First-principles data

We ran r²SCAN on InPdPt (C2/m, #12) and found that its volume of the conventional unit cell is 199.2 Å³ and its number of formula units Z is 4.

When ordered Ge₀.₅Si₀.₅O₂ (I4₁md, #109) is calculated with MACE-MPA-0 (machine-learned potential), the cell volume V (24 atoms) is 213.1 Å³.

When Li₃Co₂P₃O₁₁ (P1, #1) is calculated with r²SCAN+U, the cell volume (Z = 1) is 228.8 Å³ and the volume per atom is 12.04 Å³.

When Ca2CoIrN2 (Pmmm) is calculated with r²SCAN, the unit-cell volume (Z = 1) is 94.38 Å³ and the volume per atom is 15.73 Å³.

When Si2BAs (P-42c) is calculated with r²SCAN, the cell volume is 519.0 Å³, the number of atoms in the cell is 32 and the volume per atom is 16.22 Å³.

When ordered Mg₀.₇₅Hg₀.₂₅ (Pm3̄m, #221) is calculated with r²SCAN, the unit cell volume is 83.08 Å³, the number of atoms in the cell is 4 and the volume per atom is 20.77 Å³.

We ran LDA on ordered Sn₀.₅₆₂₅Si₀.₄₃₇₅ (Cm, #8) and found that its cell volume is 851.0 Å³ and its number of atoms in the cell is 32.

We ran PBE on CsRbCl2 (R-3m) and found that its unit cell volume (hexagonal axes) is 490.3 Å³, its number of formula units Z is 3 and its volume per atom is 40.86 Å³.